Calculated properties

CsAuZnTe2 (space group Cmme) by DFT (LDA) → unit cell volume 635.8 Å³, number of atoms in the cell 20
SnTe3 (space group P-3m1) by r²SCAN+rVV10 → unit cell volume 388.0 Å³, number of formula units Z 3